Computed values

Q: What does GGA-PBEsol give for HgF (I4/mmm, No. 139)?
A: The unit-cell volume is 147.3 Å³ and the number of atoms in the cell is 8.

Q: What does HSE give for Li3Ga2N3 (R-3m)?
A: The unit-cell volume (hexagonal axes) is 229.0 Å³ and the number of formula units Z is 3.

Task: estimate the PET-MAD-S 1.6 (machine-learned potential) result for VB (P2$_1$/m, No. 11).
Answer: unit-cell volume 36.01 Å³, number of formula units Z 2 and volume per atom 9.002 Å³

Q: What does HSE give for CoPt$_3$ (R$\bar{3}$m, No. 166)?
A: The unit-cell volume (hexagonal axes) is 175.8 Å³ and the number of formula units Z is 3.

Q: What does MACE-MPA-0 (machine-learned potential) give for AlB2-type LuSi$_2$?
A: The unit-cell volume (Z = 1) is 52.74 Å³.

Task: estimate the r²SCAN+rVV10 result for ZrVF$_6$ (I4/mmm, No. 139).
Answer: unit-cell volume (Z = 2) 267.3 Å³

Q: What does HSE give for orthorhombic ZnSiN2 (Pna21)?
A: The unit-cell volume (Z = 4) is 164.6 Å³.

Task: estimate the HSE result for Y$_2$BiO$_2$ (I4/mmm, No. 139).
Answer: unit-cell volume (10 atoms) 201.2 Å³

Q: What does r²SCAN give for Li2Se (Fdd2)?
A: The unit-cell volume is 420.8 Å³ and the number of atoms in the cell is 24.

Q: What does r²SCAN give for Mg$_2$V$_2$O$_7$ (C2/c, No. 15)?
A: The unit-cell volume (Z = 4) is 586.1 Å³ and the volume per atom is 13.32 Å³.

Q: What does GGA-PBEsol give for Lu2VNiO6 (R-3) (remark: doubtful)?
A: The unit-cell volume (hexagonal axes, Z = 3) is 323.4 Å³ and the volume per atom is 10.78 Å³.

Q: What does MACE-MPA-0 (machine-learned potential) give for TiZn (R$\bar{3}$m, No. 166)?
A: The unit-cell volume (hexagonal axes, Z = 3) is 96.73 Å³.

Task: estimate the r²SCAN result for NaMnFeAs2 (P42/mmc).
Answer: unit-cell volume 204.5 Å³ and number of atoms in the cell 10

Task: estimate the DFT-LDA result for HfSi (Cmmm, No. 65).
Answer: unit-cell volume 66.29 Å³, number of formula units Z 2 and volume per atom 16.57 Å³

Task: estimate the GGA-PBEsol result for CuAgHgSiSeTe$_3$ (P1, No. 1).
Answer: unit-cell volume 219.5 Å³, number of atoms in the cell 8 and volume per atom 27.44 Å³

Q: What does SevenNet-0 (machine-learned potential) give for AgAcPH (P4/nmm)?
A: The unit-cell volume (8 atoms) is 150.3 Å³ and the volume per atom is 18.78 Å³.